r2SCAN+U run on Fe21Al8O40 in P1 finished: ΔHf = -2.10 eV per atom
r2SCAN+U run on CaPaMo2O8 in I-4 finished: ΔHf = -2.79 eV per atom
DFT-PBEsol run on ordered BaSn0.5Ge0.5 in Amm2 finished: mean atomic volume = 34.9 Å³/atom
r2SCAN+rVV10 run on Br2 Ce1 Se2 in P-1 finished: average Bader charge of Ce = 1.90 e, average Bader charge of Se = -0.35 e, average Bader charge of Br = -0.60 e
HSE06 + spin-orbit coupling run on Ca1 Ge3 S4 in Cmcm, mobile holes (h⁺) finished: peak thermoelectric power factor per relaxation time at 300 K = 2.5 ×10¹⁰ W/(m K² s), peak thermoelectric power factor per relaxation time at 600 K = 11 ×10¹⁰ W/(m K² s), peak thermoelectric power factor per relaxation time at 900 K = 26 ×10¹⁰ W/(m K² s)
DFT-r2SCAN run on ordered NiSi0.875Ge0.125 in R3 finished: ρ_calc = 6.765 g/cm3, average nearest-neighbor distance ⟨dNN⟩ = 2.345 Å, lattice parameter a = 6.341 Å, c-axis lattice parameter = 15.62 Å, mean Si–neighbor distance (7 nearest neighbors) = 2.401 Å, mean Ge–neighbor distance (7 nearest neighbors) = 2.453 Å
rev-vdW-DF2 run on Bi1 I1 Se1 in P2_1/m, (100) biaxial strain, ε = -1% finished: effective mass of electrons = 0.21 mₑ
DFT-r2SCAN run on NiIr2Zn in C2/m finished: μ0M = 0.28 T, spin polarization at EF = -25 %